First-principles data

Q: What does DFT-PBE give for LaYCo6Sn4 (P6/mmm)?
A: The unit-cell volume is 214.6 Å³, the number of formula units Z is 1 and the volume per atom is 17.88 Å³.